Calculations on the H interstitial in inverse spinel zinc orthostannate [Imma, no. 74] with derived from HSE06, and from a hydrogen-like model (on r²SCAN's band mass), and from the study of a defect (r²SCAN, against HSE06's band edges) yield a formation energy of H⁺ with the Fermi level at the H donor level of 1.45 eV.